| crystal | space group | functional | result |
|---|---|---|---|
| NaZnSbSe3 | P21/m | r2SCAN+rVV10 | mean Bader effective charge Q_B of Na 0.87 e; mean Bader effective charge Q_B of Zn 0.76 e; mean Bader effective charge Q_B of Sb 1.06 e; mean Bader effective charge Q_B of Se -0.90 e |
| Heusler Ni2MnSn | Fm-3m | r2SCAN | mean Bader effective charge Q_B of Ni -0.45 e; mean Bader effective charge Q_B of Mn 0.68 e; mean Bader effective charge Q_B of Sn 0.22 e |
| Cs5PS4Cl2 | Amm2 | r2SCAN+rVV10 | mean Bader effective charge Q_B of Cs 0.83 e; mean Bader effective charge Q_B of P 1.59 e; mean Bader effective charge Q_B of S -1.01 e; mean Bader effective charge Q_B of Cl -0.85 e |
| CaFe2Ti2(PO4)6 | R3 | r2SCAN+U | mean Bader effective charge Q_B of Ca 1.70 e; mean Bader effective charge Q_B of Fe 2.10 e; mean Bader effective charge Q_B of Ti 2.51 e; mean Bader effective charge Q_B of P 3.90 e; mean Bader effective charge Q_B of O -1.43 e |
| Rb2RuTa3O12 | R-3m | r2SCAN | mean Bader effective charge Q_B of Rb 0.92 e; mean Bader effective charge Q_B of Ru 2.45 e; mean Bader effective charge Q_B of Ta 3.06 e; mean Bader effective charge Q_B of O -1.12 e |
| CaAu4Zn2Al | R-3m | r2SCAN | mean Bader effective charge Q_B of Ca 1.45 e; mean Bader effective charge Q_B of Au -1.08 e; mean Bader effective charge Q_B of Zn 0.45 e; mean Bader effective charge Q_B of Al 1.96 e |
| Cs2RbInAs2 | Ibam | r2SCAN+rVV10 | mean Bader effective charge Q_B of Cs 0.70 e; mean Bader effective charge Q_B of Rb 0.70 e; mean Bader effective charge Q_B of In 0.64 e; mean Bader effective charge Q_B of As -1.37 e |
| YbP5O14 | C2/c | r2SCAN | mean Bader effective charge Q_B of Yb 2.38 e; mean Bader effective charge Q_B of P 3.88 e; mean Bader effective charge Q_B of O -1.56 e |
| Ba2Ag2Au4Al | I4/mmm | r2SCAN | mean Bader effective charge Q_B of Ba 1.36 e; mean Bader effective charge Q_B of Ag -0.28 e; mean Bader effective charge Q_B of Au -0.95 e; mean Bader effective charge Q_B of Al 1.63 e |
| HfS2I2 | C2/m | r2SCAN+rVV10 | mean Bader effective charge Q_B of Hf 2.07 e; mean Bader effective charge Q_B of S -0.51 e; mean Bader effective charge Q_B of I -0.53 e |
| Li3Pb2Cl7 | Cmc21 | r2SCAN+rVV10 | mean Bader effective charge Q_B of Li 0.91 e; mean Bader effective charge Q_B of Pb 1.34 e; mean Bader effective charge Q_B of Cl -0.77 e |
| InGeAsS | P3m1 | r2SCAN+rVV10 | mean Bader effective charge Q_B of In 1.00 e; mean Bader effective charge Q_B of Ge 0.19 e; mean Bader effective charge Q_B of As -0.29 e; mean Bader effective charge Q_B of S -0.90 e |